crystal, space group, method, heat capacity at constant pressure at 300 K by PBEsol [J/(mol K)], expt.
Ti2C, Fd-3m, "PBEsol, quasi-harmonic to first order, at constant pressure, with the electrons' part, if any", 57.0, -
CsLuZn₃Te₅, R3m, "PBEsol, quasi-harmonic to first order, at constant pressure, with the electrons' part, if any", 245, -
Ni₂H₃, P3̄m1, "PBEsol, quasi-harmonic to first order, at constant pressure, with the electrons' part, if any", 75.0, -
NaPb3, Pm-3m, "PBEsol, quasi-harmonic to first order, at constant pressure", 103.6, -
BaPbSn, P3m1, "PBEsol, quasi-harmonic to first order, at constant pressure", 75.0, -
zircon-type ScPO₄, -, "PBEsol, quasi-harmonic to first order, at constant pressure", 99.0, heat capacity 93.05 J/(mol K) (298 K)
TaTc, Pm-3m, "PBEsol, quasi-harmonic to first order, at constant pressure", 47.4, -
SrCaTl₁₄, P4mm, "PBEsol, quasi-harmonic to first order, at constant pressure, with the electrons' part, if any", 427, -